Simulation summary

r2SCAN gives Ca2CdO6Te (space group P21/c) an electron density of states mass of 0.44 m_e, an effective density of conduction states at 300 K of 7.3e+18 per cm³, a distance to the next conduction band of 1.81 eV, a hole mass of 3.8 m_e, a hole density of states mass of 8.0 m_e and an effective density of valence states at 300 K of 5.7e+20 per cm³.

r2SCAN predicts that AsNa2S3 (space group C2/m) has an electron density of states mass of 1.1 m_e, an effective density of conduction states at 300 K of 3e+19 per cm³, a distance to the next conduction band of 0.81 eV, a hole mass of 1.8 m_e, a hole density of states mass of 3.2 m_e and an effective density of valence states at 300 K of 1.4e+20 per cm³.

r2SCAN+U+rVV10 predicts that Br6Pb2V (space group R-3) has an electron density of states mass of 0.47 m_e, an effective density of conduction states at 300 K of 8.1e+18 per cm³, a distance to the next conduction band of its spin of 0.86 eV, a hole mass of 7.6 m_e, a hole density of states mass of 11 m_e and an effective density of valence states at 300 K of 8.7e+20 per cm³.

r2SCAN+rVV10 predicts that Ce2KRb3Se6 (space group C2/m) has an electron density of states mass of 34 m_e, an effective density of conduction states at 300 K of 5e+21 per cm³, a distance to the next conduction band of 0.00 eV, a hole mass of 2.0 m_e, a hole density of states mass of 3.1 m_e and an effective density of valence states at 300 K of 1.4e+20 per cm³.

r2SCAN+U predicts that BiCoO6RuSr (space group Pc) has an electron density of states mass of 2.6 m_e, an effective density of conduction states at 300 K of 1.1e+20 per cm³, a distance to the next conduction band of its spin of 0.13 eV, a hole mass of 3.8 m_e, a hole density of states mass of 3.8 m_e and an effective density of valence states at 300 K of 1.9e+20 per cm³.

r2SCAN+rVV10 gives AuIn2LiSe4 (space group I-42m) an electron density of states mass of 0.12 m_e, an effective density of conduction states at 300 K of 1e+18 per cm³, a distance to the next conduction band of 1.97 eV, a hole mass of 0.76 m_e, a hole density of states mass of 2.0 m_e and an effective density of valence states at 300 K of 7.3e+19 per cm³.

r2SCAN gives Al6Ge5 (space group R-3c) an electron density of states mass of 1.4 m_e, an effective density of conduction states at 300 K of 4.2e+19 per cm³, a distance to the next conduction band of 0.16 eV, a hole mass of 0.38 m_e, a hole density of states mass of 1.1 m_e and an effective density of valence states at 300 K of 2.8e+19 per cm³.

r2SCAN+rVV10 predicts that Cu2NaP2Rb3 (space group Pm) has an electron density of states mass of 0.53 m_e, an effective density of conduction states at 300 K of 9.7e+18 per cm³, a distance to the next conduction band of 0.35 eV, a hole mass of 3.5 m_e, a hole density of states mass of 6.7 m_e and an effective density of valence states at 300 K of 4.3e+20 per cm³.

r2SCAN gives Cu4K2S9Sc4 (space group C2/m) an electron density of states mass of 2.0 m_e, an effective density of conduction states at 300 K of 7.3e+19 per cm³, a distance to the next conduction band of 0.50 eV, a hole mass of 0.79 m_e, a hole density of states mass of 0.94 m_e and an effective density of valence states at 300 K of 2.3e+19 per cm³.

r2SCAN predicts that BaCl2·2H2O (space group P21/c) has an electron density of states mass of 0.42 m_e, an effective density of conduction states at 300 K of 6.7e+18 per cm³, a distance to the next conduction band of 0.89 eV, a hole mass of 5.9 m_e, a hole density of states mass of 5.5 m_e and an effective density of valence states at 300 K of 3.3e+20 per cm³.

r2SCAN gives LaNaO12Sr2Ti4 (space group P-42m) an electron density of states mass of 1.5 m_e, an effective density of conduction states at 300 K of 4.6e+19 per cm³, a distance to the next conduction band of 0.00 eV, a hole mass of 2.1 m_e, a hole density of states mass of 2.3 m_e and an effective density of valence states at 300 K of 8.5e+19 per cm³.

r2SCAN+rVV10 gives Cs2TlIrBr6 (space group Fm-3m) an electron density of states mass of 4.1 m_e, an effective density of conduction states at 300 K of 2.1e+20 per cm³, a distance to the next conduction band of 0.00 eV, a hole mass of 3.3 m_e, a hole density of states mass of 12 m_e and an effective density of valence states at 300 K of 1.1e+21 per cm³.

r2SCAN+rVV10 predicts that BiTe2Tl (space group R-3m) has an electron density of states mass of 0.15 m_e, an effective density of conduction states at 300 K of 1.4e+18 per cm³, a distance to the next conduction band of 0.55 eV, a hole mass of 0.17 m_e, a hole density of states mass of 0.41 m_e and an effective density of valence states at 300 K of 6.6e+18 per cm³.

r2SCAN+U+rVV10 gives AcFe2Cl8 (space group P-1) an electron density of states mass of 10 m_e, an effective density of conduction states at 300 K of 8e+20 per cm³, a distance to the next conduction band of its spin of 0.00 eV, a distance to the conduction bottom of the other spin of 2.13 eV, a hole mass of 12 m_e and a hole density of states mass of 7.4 m_e.

r2SCAN+rVV10 predicts that C19H11BrN2O3 (space group P-1) has an electron density of states mass of 6.9 m_e, an effective density of conduction states at 300 K of 4.6e+20 per cm³, a distance to the next conduction band of 0.32 eV, a hole mass of 16 m_e, a hole density of states mass of 9.3 m_e and an effective density of valence states at 300 K of 7.2e+20 per cm³.

r2SCAN+rVV10 gives NdS6Sm3 (space group P21/m) an electron density of states mass of 0.91 m_e, an effective density of conduction states at 300 K of 2.2e+19 per cm³, a distance to the next conduction band of 0.53 eV, a hole mass of 0.76 m_e, a hole density of states mass of 1.0 m_e and an effective density of valence states at 300 K of 2.5e+19 per cm³.